DFT results

Formula & Symmetry & System & Functional & Remark & Result \\
\hline
Zn4P6ON12 & I-43m & - & DFT-r2SCAN & - & high-frequency relative permittivity 4.15; ionic part of the relative permittivity 4.43; real part of the refractive index 2.04; birefringence Δn 0.000; reflectivity below the band gap 0.116; clamped-ion polarisability 31.6 Å³ per formula unit \\
Rh$_{2}$Ge$_{3}$ & C2/m & - & DFT-r2SCAN & metallic, and in good metals electrons carry most of the heat & Pugh ratio (K/G) 2.25; speed of longitudinal sound waves 5.07 km/s; transverse speed of sound 2.68 km/s; Debye sound velocity v$_{D}$ 3.00 km/s; Debye temperature T$_{D}$ 353 K; minimum lattice thermal conductivity 0.91 W/mK \\
SnBi$_{4}$Te$_{7}$ & P$\bar{3}$m1 & temperature: 600, bands: hse06 & Boltzmann transport with scattering in proportion to the density of states (r2SCAN's bands fitted to HSE06's, with spin-orbit coupling) & - & Seebeck coefficient α (no doping, 600 K, 1/τ ∝ DOS) 52 μV/K \\
Co$_{2}$MnGe(100) (Fm$\bar{3}$m)/InGaP$_{2}$(001) (P$\bar{4}$m2) [zincblende (100)] interface, fit 3 & - & - & r2SCAN+rVV10 & this method failed a lab check: work of separation & work of separation per unit area 2.87 J/m² \\
PaPdKS$_{3}$ & Cmcm & - & DFT-r2SCAN & - & energy above the convex hull 0.0 meV atom⁻¹; cohesive energy (E$_{coh}$) 4.95 eV per atom; ρ 5.51 g/cm³; formation energy E$_{f}$ calculated with spin–orbit coupling (SOC) -1.588 eV per atom \\
In$_{2}$Co$_{2}$O$_{7}$ & I4$_{1}$/amd & - & r2SCAN+U & - & theoretical min. direct gap 0.93 eV \\
Ba5Ga5Si & P-6m2 & - & DFT-r2SCAN & - & mean Bader atomic volume of barium 30.2 Å3; mean Bader atomic volume of gallium 25.6 Å3; mean Bader atomic volume of silicon 52.7 Å3 \\
Sr2U3S8 & C2/m & - & r2SCAN+rVV10 & - & net magnetization 0.46 μB/atom \\
Ir$_{2}$WV & Cmmm & - & DFT-HSE06 & - & lowest q = 0 optical phonon frequency ν$_{opt}$ (minus sign if imaginary) 99.98 cm^-1 \\
Y11Fe12C18 & I-43m & (110) surface & DFT-r2SCAN & - & surface energy per unit area 2.29 J/m² \\
K$_{2}$Cs$_{2}$B$_{10}$O$_{17}$ & C2/c & - & DFT-HSE06 & - & theoretical min. direct gap 6.38 eV; theoretical E$_{g}$ (with SOC) 6.35 eV \\
IrSn4 & P3121 & - & DFT-r2SCAN & - & formation enthalpy -0.17 eV per atom \\
C$_{14}$H$_{8}$O$_{2}$ & P2$_{1}$/c & - & r2SCAN+rVV10 & - & theoretical min. direct gap 2.27 eV \\
L12 MnPt3 & Pm-3m & neutral Pt vacancy, Pt-rich & DFT-r2SCAN & - & defect formation energy without geometry optimisation 2.01 eV; total magnetic moment change ΔM -0.8 μ_B \\
V$_{2}$MnSe$_{2}$S$_{2}$ & C2/m & temperature: 300 K & DFT-r2SCAN & - & median mean free path of heat carriers 21 nm; median group velocity of heat-carrying phonons 2.8 km/s; median relaxation time of heat-carrying phonons 7.4 ps \\
CaLiPO$_{4}$ & P31c & - & DFT-r2SCAN & - & ordinary refractive index 1.632; refractive index for polarisation parallel to the c-axis 1.637 \\
Pt$_{8}$Ge$_{2}$B & C2/m & - & DFT-r2SCAN & - & unscreened Drude plasma energy 3.58 eV; smallest principal Drude plasma energy ħω_p 3.20 eV; plasmonic figure of merit −ε′/ε″ at 633 nm 0.15; solar-weighted absorptance of an optically thick sample 39 %; visible light transmission (VLT) through a 10 nm film 23 %; width of the hyperbolic frequency range 0.00 eV \\
ZnHf$_{2}$Sc & I4/mmm & - & DFT-r2SCAN & - & D(E$_{F}$) 0.81 per eV per atom \\
FeSn2 & I4/mcm & (312) surface & DFT-r2SCAN & - & work function Φ 4.25 eV \\
InRh$_{2}$Ta$_{2}$Sb & I$\bar{4}$2d & - & HSE06 + spin-orbit coupling & - & σ/τ (undoped, 600 K) 4.4e-05 ×10¹⁸ per Ω m s; σ/τ (undoped, 900 K) 0.0045 ×10¹⁸ per Ω m s \\
SnBiF$_{7}$ & P2$_{1}$/c & - & DFT-HSE06 & - & theoretical min. direct gap 5.48 eV; theoretical E$_{g}$ (with SOC) 5.01 eV; theoretical smallest same-k valence-to-conduction gap with SOC 5.01 eV \\
PdSrSb$_{2}$ & Cmcm & - & r2SCAN+rVV10 & - & width of the hyperbolic frequency range 0.00 eV; absorptive part ε$_{2}$ of the interband dielectric function averaged from 800 to 2500 nm 25 \\
NbSi$_{2}$ in contact with H-terminated diamond(111) & - & - & DFT-r2SCAN & - & interface energy 1.32 J/m² \\
BiCuBaSb & P4/nmm & - & r2SCAN+rVV10 & - & main component V$_{zz}$ of the EFG tensor at Sb 6.27 ×10²¹ V/m²; asymmetry parameter η of the Sb EFG tensor 0.00; unsigned quadrupole coupling constant (QCC) of Sb 82.3 MHz; highest Sb NQR frequency 24.7 MHz \\
DyRbO$_{2}$ & R$\bar{3}$m & temperature: 600 K & DFT-r2SCAN & - & frequency below which phonons contribute 50% of κ$_{L}$ in 100 nm grains 90 cm^-1; frequency below which phonons contribute 90% of κ$_{L}$ in 100 nm grains 179 cm^-1 \\
PbGaKS$_{4}$ & I$\bar{4}$ & - & DFT-r2SCAN & - & formation enthalpy -0.72 eV per atom \\
Cr4Ru & I4/m & -2% biaxial strain in the (100) plane & PBEsol+DMFT & - & largest persistent d-electron local moment in the paramagnet 0.207 μ_B; largest equal-time local magnetic moment of any d shell 1.952 μ_B; effective mass enhancement 1.263 \\
amorphous zirconium-copper-nickel-tantalum alloy (53 at.% Zr, 20 at.% Cu, 16 at.% Ni and 11 at.% Ta) & - & - & DFT-r2SCAN & a learned potential made the glass; this method failed its lab check & total thermal conductivity κ$_{tot}$ at 600 K 9.95 W/mK \\
amorphous Si30Te50Se20 & - & - & r2SCAN+rVV10 & a learned potential made the glass & ⟨Z*⟩ of Se -1.38 e; ⟨Z*⟩ of Si 1.90 e; ⟨Z*⟩ of Te -0.58 e \\
C$_{4}$H$_{8}$K$_{2}$N$_{4}$NiO$_{10}$ & P2$_{1}$/c & - & r2SCAN+U+rVV10 & - & V/N 9.7 Å³/atom \\
Al$_{2}$RuW & I4/mmm & - & DFT-r2SCAN & - & V/N 14.6 Å³/atom \\
Mo$_{2}$Nb & P$\bar{3}$m1 & - & OFR2 & doubtful: it includes the strain energy of another functional's geometry & formation enthalpy -0.09 eV per atom \\